Q: What does r2SCAN give for BaAu3 (R-3m)?
A: The unscreened plasma energy of free electrons is 4.34 eV, the least unscreened plasma energy over polarisations is 1.89 eV, the lowest plasmon is 6.89 eV, the interband onset is 0.33 eV, the plasmonic quality −ε1/ε2 at 633 nm is 0.78 and the sunlight absorbed by an opaque piece is 44 %.

Q: What does r2SCAN give for Ta<sub>2</sub>NiPt (P4mm)?
A: The unscreened plasma energy of free electrons is 4.72 eV, the least unscreened plasma energy over polarisations is 3.68 eV, the lowest plasmon is 16.28 eV, the sunlight absorbed by an opaque piece is 43 %, the daylight through a 10 nm film is 17 % and the width of hyperbolic range is 0.00 eV.

Task: estimate the r2SCAN result for V<sub>4</sub>W<sub>5</sub>Mo (C2/m).
Answer: unscreened plasma energy of free electrons 6.06 eV, least unscreened plasma energy over polarisations 5.84 eV, lowest plasmon 10.85 eV, plasmonic quality −ε1/ε2 at 633 nm 0.06, sunlight absorbed by an opaque piece 36 % and daylight through a 10 nm film 18 %

Task: estimate the r2SCAN result for LaYCoCu (Amm2).
Answer: unscreened plasma energy of free electrons 3.40 eV, least unscreened plasma energy over polarisations 2.61 eV, lowest plasmon 6.67 eV, plasmonic quality −ε1/ε2 at 633 nm 0.17, sunlight absorbed by an opaque piece 41 % and daylight through a 10 nm film 28 %

Task: estimate the r2SCAN result for La<sub>2</sub>Ag<sub>6</sub>Zn<sub>3</sub> (P-62m).
Answer: unscreened plasma energy of free electrons 3.55 eV, least unscreened plasma energy over polarisations 3.02 eV, lowest plasmon 9.09 eV, plasmonic quality −ε1/ε2 at 633 nm 0.81, sunlight absorbed by an opaque piece 32 % and daylight through a 10 nm film 33 %

Task: estimate the r2SCAN result for Ti<sub>2</sub>BC (Cmcm).
Answer: unscreened plasma energy of free electrons 3.77 eV, least unscreened plasma energy over polarisations 3.08 eV, lowest plasmon 11.95 eV, sunlight absorbed by an opaque piece 50 %, daylight through a 10 nm film 23 % and width of hyperbolic range 0.00 eV

Task: estimate the r2SCAN result for MgZnAl<sub>3</sub> (P2<sub>1</sub>/m).
Answer: unscreened plasma energy of free electrons 7.34 eV, least unscreened plasma energy over polarisations 6.76 eV, lowest plasmon 14.12 eV, plasmonic quality −ε1/ε2 at 633 nm 1.3, sunlight absorbed by an opaque piece 15 % and daylight through a 10 nm film 10 %

Q: What does r2SCAN give for LaAg<sub>4</sub>Al<sub>8</sub> (I4/mmm)?
A: The unscreened plasma energy of free electrons is 4.53 eV, the least unscreened plasma energy over polarisations is 4.44 eV, the lowest plasmon is 13.75 eV, the plasmonic quality −ε1/ε2 at 633 nm is 0.26, the sunlight absorbed by an opaque piece is 32 % and the daylight through a 10 nm film is 14 %.

Task: estimate the r2SCAN result for Ni<sub>2</sub>CuZn (Cm).
Answer: unscreened plasma energy of free electrons 5.30 eV, least unscreened plasma energy over polarisations 5.17 eV, lowest plasmon 11.21 eV, plasmonic quality −ε1/ε2 at 633 nm 0.37, sunlight absorbed by an opaque piece 35 % and daylight through a 10 nm film 26 %

Q: What does r2SCAN give for SrZn3Ga2 (C2/m)?
A: The unscreened plasma energy of free electrons is 4.46 eV, the least unscreened plasma energy over polarisations is 3.70 eV, the lowest plasmon is 12.20 eV, the plasmonic quality −ε1/ε2 at 633 nm is 0.10, the sunlight absorbed by an opaque piece is 37 % and the daylight through a 10 nm film is 18 %.

Task: estimate the r2SCAN result for Ti<sub>2</sub>S (Pnma).
Answer: unscreened plasma energy of free electrons 2.76 eV, least unscreened plasma energy over polarisations 2.48 eV, lowest plasmon 20.94 eV, plasmonic quality −ε1/ε2 at 633 nm 0.10, sunlight absorbed by an opaque piece 40 % and daylight through a 10 nm film 21 %

Q: What does r2SCAN give for Ba<sub>2</sub>Pt<sub>3</sub>ZnSi<sub>4</sub> (P-4m2)?
A: The unscreened plasma energy of free electrons is 4.50 eV, the least unscreened plasma energy over polarisations is 3.26 eV, the lowest plasmon is 12.51 eV, the plasmonic quality −ε1/ε2 at 633 nm is 0.33, the sunlight absorbed by an opaque piece is 41 % and the daylight through a 10 nm film is 34 %.

Q: What does r2SCAN give for LaIrSn5 (P4/mmm)?
A: The unscreened plasma energy of free electrons is 3.98 eV, the least unscreened plasma energy over polarisations is 3.77 eV, the lowest plasmon is 14.31 eV, the sunlight absorbed by an opaque piece is 36 %, the daylight through a 10 nm film is 14 % and the width of hyperbolic range is 0.00 eV.

Task: estimate the r2SCAN result for YZr<sub>2</sub>Zn<sub>6</sub> (P6/mmm).
Answer: unscreened plasma energy of free electrons 4.04 eV, least unscreened plasma energy over polarisations 3.57 eV, lowest plasmon 14.67 eV, plasmonic quality −ε1/ε2 at 633 nm 0.28, sunlight absorbed by an opaque piece 46 % and daylight through a 10 nm film 37 %

Task: estimate the r2SCAN result for Cu<sub>3</sub>Ag (P2<sub>1</sub>/m).
Answer: unscreened plasma energy of free electrons 8.12 eV, least unscreened plasma energy over polarisations 8.03 eV, plasmonic quality −ε1/ε2 at 633 nm 1.5, sunlight absorbed by an opaque piece 19 %, daylight through a 10 nm film 41 % and width of hyperbolic range 0.00 eV

Q: What does r2SCAN+rVV10 give for BaZrZnAs<sub>3</sub> (P2<sub>1</sub>/m)?
A: The unscreened plasma energy of free electrons is 2.60 eV, the least unscreened plasma energy over polarisations is 1.40 eV, the lowest plasmon is 12.12 eV, the sunlight absorbed by an opaque piece is 59 %, the daylight through a 10 nm film is 50 % and the width of hyperbolic range is 0.00 eV.

Q: What does r2SCAN give for CaMg<sub>4</sub>In<sub>5</sub> (P4/mmm)?
A: The unscreened plasma energy of free electrons is 7.41 eV, the least unscreened plasma energy over polarisations is 5.19 eV, the lowest plasmon is 11.42 eV, the plasmonic quality −ε1/ε2 at 633 nm is 1.0, the sunlight absorbed by an opaque piece is 18 % and the daylight through a 10 nm film is 22 %.

Task: estimate the r2SCAN result for Pt<sub>2</sub>CuAg (R-3m).
Answer: unscreened plasma energy of free electrons 7.00 eV, least unscreened plasma energy over polarisations 5.13 eV, lowest plasmon 23.60 eV, plasmonic quality −ε1/ε2 at 633 nm 0.61, sunlight absorbed by an opaque piece 30 % and daylight through a 10 nm film 27 %

Q: What does r2SCAN give for Sr<sub>2</sub>PdAu (P2<sub>1</sub>/m)?
A: The unscreened plasma energy of free electrons is 3.87 eV, the least unscreened plasma energy over polarisations is 2.99 eV, the lowest plasmon is 6.41 eV, the plasmonic quality −ε1/ε2 at 633 nm is 0.24, the sunlight absorbed by an opaque piece is 49 % and the daylight through a 10 nm film is 39 %.

Task: estimate the r2SCAN result for V<sub>2</sub>W<sub>6</sub>Al (C2/m).
Answer: unscreened plasma energy of free electrons 3.28 eV, least unscreened plasma energy over polarisations 2.92 eV, sunlight absorbed by an opaque piece 39 %, daylight through a 10 nm film 15 %, width of hyperbolic range 0.00 eV and mean interband ε2 from 800 to 2500 nm 51

Task: estimate the r2SCAN+rVV10 result for Y5SiTe4 (I4/m).
Answer: unscreened plasma energy of free electrons 3.84 eV, least unscreened plasma energy over polarisations 3.52 eV, lowest plasmon 1.49 eV, width of clear window above plasmon 0.00 eV, sunlight absorbed by an opaque piece 60 % and daylight through a 10 nm film 51 %

Task: estimate the r2SCAN result for SrPd<sub>4</sub>Ag (F-43m).
Answer: unscreened plasma energy of free electrons 4.25 eV, lowest plasmon 8.99 eV, plasmonic quality −ε1/ε2 at 633 nm 0.40, sunlight absorbed by an opaque piece 37 %, daylight through a 10 nm film 32 % and mean interband ε2 from 800 to 2500 nm 40

Q: What does r2SCAN give for Zr<sub>5</sub>Zn<sub>3</sub> (P4/mmm)?
A: The unscreened plasma energy of free electrons is 3.27 eV, the least unscreened plasma energy over polarisations is 2.01 eV, the lowest plasmon is 15.52 eV, the sunlight absorbed by an opaque piece is 43 %, the daylight through a 10 nm film is 18 % and the width of hyperbolic range is 0.00 eV.

Task: estimate the r2SCAN result for HfTe (Pnma).
Answer: unscreened plasma energy of free electrons 2.13 eV, least unscreened plasma energy over polarisations 1.86 eV, lowest plasmon 18.64 eV, sunlight absorbed by an opaque piece 54 %, daylight through a 10 nm film 30 % and width of hyperbolic range 0.00 eV